Simulation summary

According to the Wannier-Mott model (on r2SCAN's masses and permittivity), YHSe [P-6m2] (remark: by the Wannier-Mott model) has a theoretical binding energy of the exciton that the optical gap counts of 0.03 eV.
At the the Wannier-Mott model (on r2SCAN's masses and permittivity) level, Ga2AlP3 [P63mc] (remark: by the Wannier-Mott model) shows a theoretical binding energy of the exciton that the optical gap counts of 0.02 eV.